First-principles data

With r²SCAN+rVV10, we obtain for BaTeS3 [P2_1/m] a volume of the conventional unit cell (Z = 2) of 285.6 Å³ and a volume per atom of 28.56 Å³.
With DFT (PBEsol), we obtain for VNbO4 [Cmmm] a unit cell volume of 129.2 Å³ and a number of formula units Z of 2.
With r²SCAN+SOC, we obtain for Fr3HI2 [P-3m1] a unit cell volume of 314.3 Å³ and a number of atoms in the cell of 6.
With MS-B86bl, we obtain for CaSe [Pm-3m] a unit-cell volume (2 atoms) of 49.78 Å³ and a volume per atom of 24.89 Å³.
With DFT (PBEsol), we obtain for Ta2NbC3 [P-3m1] a volume of the unit cell (6 atoms) of 65.80 Å³ and a volume per atom of 10.97 Å³.
With DFT (PBE), we obtain for Pb2ZrTiO6 [Fm-3m] a cell volume (40 atoms) of 538.0 Å³.
With r2SCAN meta-GGA, we obtain for NbCu2Ag [P4/mmm] a cell volume V (Z = 1) of 58.55 Å³ and a volume per atom of 14.64 Å³.
With r2SCAN meta-GGA, we obtain for Ni2CuZn [P4/mmm] a volume of the conventional unit cell of 44.80 Å³ and a number of atoms in the cell of 4.
Calculations on Ba3Ge4 [Immm] with PET-MAD-S 1.6 (machine-learned potential) yield a unit-cell volume (Z = 2) of 429.1 Å³.
Calculations on Ti2CN [R-3m] with r2SCAN meta-GGA yield a unit cell volume (hexagonal axes, Z = 3) of 117.5 Å³ and a volume per atom of 9.790 Å³.
Calculations on Sc4O5 [I4/m] with r2SCAN meta-GGA yield a conventional cell volume (Z = 2) of 209.2 Å³.
With r2SCAN meta-GGA, we obtain for Ti8NbBi2 [C2/m] a volume of the conventional unit cell of 411.6 Å³ and a number of atoms in the cell of 22.
Calculations on Ir3WO8 [Immm] with DFT (PBEsol) yield a unit-cell volume (Z = 2) of 258.9 Å³.
Calculations on sulvanite-type Cu3VTe4 with DFT (PBEsol) yield a unit cell volume of 195.2 Å³ and a number of atoms in the cell of 8.
Calculations on YbBi2O4Br [P4/mmm] with r2SCAN meta-GGA yield a volume of the conventional unit cell of 137.2 Å³ and a number of formula units Z of 1.
With MACE-MPA-0 (machine-learned potential), we obtain for YbTlSSe [R3m] a unit-cell volume (hexagonal axes, Z = 3) of 309.4 Å³.